Simulation summary

Calculations on Ag2MgBr4 [I-42m] with r2SCAN+rVV10 yield an in-plane electron effective mass m*ab of 0.31 m_0 and a c-axis electron effective mass of 0.32 m_0.